CHGNet 0.3.0 (machine-learned potential) gives PuCl3 (P63/m) a unit cell volume of 207.8 Å³ and a number of atoms in the cell of 8.
GGA-PBEsol predicts that AlGaLi2O4 (I-4) has a volume of the conventional unit cell (16 atoms) of 167.2 Å³.
MACE-MPA-0 (machine-learned potential) predicts that C4HfSi3 (Amm2) has a cell volume of 191.5 Å³ and a number of formula units Z of 2.
r²SCAN predicts that Mg3Pb (Pm-3m) has a unit cell volume (4 atoms) of 92.36 Å³.
GGA-PBE gives LiGeSiN3 (Cm) a volume of the unit cell of 255.6 Å³, a number of atoms in the cell of 24 and a volume per atom of 10.65 Å³.
GGA-PBE gives lanthanum monogermanide (Cmcm) a cell volume V (Z = 4) of 240.3 Å³ and a volume per atom of 30.04 Å³.
PET-MAD-S 1.6 (machine-learned potential) predicts that barium diselenide (I4/mmm) has a unit cell volume of 199.3 Å³ and a number of formula units Z of 2.
HSE predicts that ordered Hg0.5Zn0.5Se (Cm) has a unit-cell volume (16 atoms) of 417.5 Å³.
GGA-PBE gives AcAu2 (P6/mmm) a unit cell volume (Z = 1) of 80.19 Å³.
r2SCAN+D4 predicts that Al3As3GaSb (Pmm2) has a unit cell volume of 192.6 Å³ and a number of formula units Z of 1.
SevenNet-0 (machine-learned potential) predicts that silicon carbide (Pnnm) has a volume of the unit cell (8 atoms) of 86.71 Å³.
SCAN+rVV10 predicts that lead(IV) sulfide (I4/mcm) has a conventional cell volume (12 atoms) of 280.6 Å³.